Computed values

| Formula | Space group | Theory | Result |
|---|---|---|---|
| tetragonal perovskite PbTiO3 | - | DFT-PBEsol | unit cell volume 63.18 Å³; number of atoms in the cell 5 |
| ordered Al0.5Ga1.5NP | Pm, #6 | DFT-PBEsol | unit cell volume (8 atoms) 120.2 Å³ |
| LiYbCu2P2 | P-3m1, #164 | SevenNet-0 (machine-learned potential) | unit cell volume (Z = 1) 90.88 Å³ |
| Ir2SiS3 | Pc, #7 | r2SCAN+rVV10 | unit cell volume (12 atoms) 184.0 Å³ |
| Ta2Ni3Ge | P63/mmc, #194 | DFT-r2SCAN | unit cell volume (12 atoms) 158.4 Å³ |
| α-TeO2 | - | SevenNet-l3i5 (machine-learned potential) | unit cell volume 188.4 Å³; number of formula units Z 4 |
| cubic SrTiO3 | Pm-3m, #221 | DFT (LDA) | unit cell volume 57.67 Å³; number of formula units Z 1 |
| double perovskite Ca2CrTaO6 | - | r2SCAN+U | unit cell volume (Z = 2) 229.6 Å³; volume per atom 11.48 Å³ |
| Cs2TlTcCl6 | Fm-3m, #225 | r2SCAN+rVV10 | unit cell volume 1235 Å³; number of formula units Z 4; volume per atom 30.87 Å³ |
| RbAgAu | P4/nmm, #129 | vdW-DF3-opt2 | unit cell volume 178.7 Å³; number of atoms in the cell 6 |
| GdB3O6 | C2/c | DFT-r2SCAN | unit cell volume 392.0 Å³; number of atoms in the cell 40 |
| Rb4PbCl6 | R-3c, #167 | DFT-PBE | unit cell volume (hexagonal axes, Z = 6) 2351 Å³ |
| BaSrZr2O6 | Cmmm, #65 | rigid-ion Morse (force field) | unit cell volume 291.4 Å³; number of formula units Z 2; volume per atom 14.57 Å³ |
| Cs3Ag3Bi2 | R-3m, #166 | DFT-PBE | unit cell volume (hexagonal axes, 24 atoms) 974.2 Å³; volume per atom 40.59 Å³ |
| Zn2SnGeO6 | R3 | DFT-PBE | unit cell volume (hexagonal axes) 331.9 Å³; number of formula units Z 3; volume per atom 11.06 Å³ |
| Co2TiO5 | Cc, #9 | r2SCAN+rVV10 | unit cell volume 295.4 Å³; number of formula units Z 4 |
| LuGaO3 | Imma, #74 | DFT-PBEsol | unit cell volume (Z = 4) 217.3 Å³ |
| RhAg3Sn4 | P2/m, #10 | PET-OMAD-S (machine-learned potential) | unit cell volume 171.2 Å³; number of atoms in the cell 8 |
| TiIrO4 | Cmmm | DFT-r2SCAN | unit cell volume (12 atoms) 127.2 Å³ |
| wurtzite InN | P63mc, #186 | PET-MAD-S 1.6 (machine-learned potential) | unit cell volume 62.18 Å³; number of formula units Z 2 |
| Mo2CuAl5 | P4/mmm | DFT-r2SCAN | unit cell volume 115.8 Å³; number of formula units Z 1 |
| Ga2TeS2 | I41md, #109 | DFT-r2SCAN | unit cell volume 521.2 Å³; number of atoms in the cell 20 |
| KPtB | P-6m2, #187 | DFT-r2SCAN | unit cell volume (Z = 1) 59.43 Å³ |
| BiGaO3 | Cm, #8 | MACE-MPA-0 (machine-learned potential) | unit cell volume (Z = 2) 137.5 Å³; volume per atom 13.75 Å³ |